DFT results

Crystal, Space group, Functional, CIELAB lightness L*, a*, CIELAB b*, C*ab
Sc8CSe4S3, R-3m, r2SCAN, 57, 12, 3, 12
BiSnTe2, Cmcm, r2SCAN+rVV10, 87, -3, 1, 3